HSE06 with spin–orbit coupling predicts that electrons as charge carriers in Mg3ZnO4 in P4/mmm, No. 123 has a highest power factor over relaxation time (300 K) of 2.4 ×10¹⁰ W/(m K² s), a highest power factor over relaxation time (600 K) of 6.7 ×10¹⁰ W/(m K² s) and a highest power factor over relaxation time (900 K) of 12 ×10¹⁰ W/(m K² s). r2SCAN with spin–orbit coupling predicts that electrons as charge carriers in Ba5Cd2Sb4O2 in C2/m, No. 12 (remark: The undoped crystal's own electrons and holes change the coefficient by 10 μV/K or more up to 10¹⁸ per cm³ at 300 K, up to 10¹⁹ at 600 K and up to 10²⁰ at 900 K, and the second set's often at heavier doping and lower temperature too. Those values hang on the gap, and on giving electrons and holes the same relaxation time. r2SCAN usually makes a gap too narrow. HSE06 gives these bands a gap of 0.37 eV) has a highest power factor over relaxation time (300 K) of 8.4 ×10¹⁰ W/(m K² s), a highest power factor over relaxation time (600 K) of 16 ×10¹⁰ W/(m K² s) and a highest power factor over relaxation time (900 K) of 20 ×10¹⁰ W/(m K² s). r2SCAN with spin–orbit coupling gives holes in the valence band of Ca6SnO8 in Fm-3m, No. 225 a highest power factor over relaxation time (300 K) of 35 ×10¹⁰ W/(m K² s), a highest power factor over relaxation time (600 K) of 53 ×10¹⁰ W/(m K² s) and a highest power factor over relaxation time (900 K) of 51 ×10¹⁰ W/(m K² s). r2SCAN with spin–orbit coupling gives holes in SrZr4(PO4)6 in R-3 (remark: The holes are so heavy that they may hop rather than move in bands, which the calculation assumes) a highest power factor over relaxation time (300 K) of 3.4 ×10¹⁰ W/(m K² s), a highest power factor over relaxation time (600 K) of 3.3 ×10¹⁰ W/(m K² s) and a highest power factor over relaxation time (900 K) of 3.4 ×10¹⁰ W/(m K² s). r2SCAN with spin–orbit coupling gives electrons as charge carriers in BaMg(SO4)2 in R-3, No. 148 a highest power factor over relaxation time (with a coefficient of at least 100 microvolt per K, 300 K) of 2.9 ×10¹⁰ W/(m K² s) and a highest power factor over relaxation time (with a coefficient of at least 100 microvolt per K, 600 K) of 10 ×10¹⁰ W/(m K² s). r2SCAN with spin–orbit coupling predicts that holes in the valence band of stannite Cu2HgSiTe4 (remark: The undoped crystal's own electrons and holes change the coefficient by 10 μV/K or more up to 10¹⁸ per cm³ at 300 K, up to 10¹⁹ at 600 K and up to 10²⁰ at 900 K, and the second set's often at heavier doping and lower temperature too. Those values, of which some even have their sign reversed, hang on the gap, and on giving electrons and holes the same relaxation time. r2SCAN usually makes a gap too narrow. HSE06 gives these bands a gap of 0.65 eV) has a highest power factor over relaxation time (300 K) of 4.9 ×10¹⁰ W/(m K² s), a highest power factor over relaxation time (600 K) of 19 ×10¹⁰ W/(m K² s) and a highest power factor over relaxation time (900 K) of 39 ×10¹⁰ W/(m K² s). r2SCAN with spin–orbit coupling predicts that holes in the valence band of 3R-MoSeS in R3m, No. 160 (remark: The undoped crystal's own electrons and holes change the coefficient by 10 μV/K or more up to 10¹⁸ per cm³ at 900 K, and the second set's often at heavier doping and lower temperature too. Those values hang on the gap, and on giving electrons and holes the same relaxation time. r2SCAN usually makes a gap too narrow. HSE06 gives these bands a gap of 1.33 eV) has a highest power factor over relaxation time (300 K) of 3.9 ×10¹⁰ W/(m K² s), a highest power factor over relaxation time (600 K) of 11 ×10¹⁰ W/(m K² s) and a highest power factor over relaxation time (900 K) of 20 ×10¹⁰ W/(m K² s). r2SCAN with spin–orbit coupling gives electrons as charge carriers in BiInSe2 in R3m, No. 160 (remark: The undoped crystal's own electrons and holes change the coefficient by 10 μV/K or more up to 10¹⁸ per cm³ at 300 K, up to 10¹⁹ at 600 K and up to 10²⁰ at 900 K, and the second set's often at heavier doping and lower temperature too. Those values, of which some even have their sign reversed, hang on the gap, and on giving electrons and holes the same relaxation time. r2SCAN usually makes a gap too narrow. HSE06 gives these bands a gap of 0.20 eV) a highest power factor over relaxation time (300 K) of 11 ×10¹⁰ W/(m K² s), a highest power factor over relaxation time (600 K) of 38 ×10¹⁰ W/(m K² s) and a highest power factor over relaxation time (900 K) of 68 ×10¹⁰ W/(m K² s). r2SCAN with spin–orbit coupling predicts that electrons as charge carriers in MgCdTe2 in P3m1, No. 156 has a highest power factor over relaxation time (with a coefficient of at least 100 microvolt per K, 900 K) of 7.5 ×10¹⁰ W/(m K² s). HSE06 with spin–orbit coupling predicts that electrons as charge carriers in CaTa2O6 in Pm-3, No. 200 has a highest power factor over relaxation time (with a coefficient of at least 100 microvolt per K, 300 K) of 11 ×10¹⁰ W/(m K² s) and a highest power factor over relaxation time (with a coefficient of at least 100 microvolt per K, 600 K) of 37 ×10¹⁰ W/(m K² s). r2SCAN with spin–orbit coupling gives electrons in Ba2InSbSe5 in Cmc21 a highest power factor over relaxation time (300 K) of 6.7 ×10¹⁰ W/(m K² s), a highest power factor over relaxation time (600 K) of 18 ×10¹⁰ W/(m K² s) and a highest power factor over relaxation time (900 K) of 28 ×10¹⁰ W/(m K² s). r2SCAN with spin–orbit coupling predicts that electrons in Ba2CaP2 in P21/c has a highest power factor over relaxation time (300 K) of 6.8 ×10¹⁰ W/(m K² s), a highest power factor over relaxation time (600 K) of 13 ×10¹⁰ W/(m K² s) and a highest power factor over relaxation time (900 K) of 17 ×10¹⁰ W/(m K² s).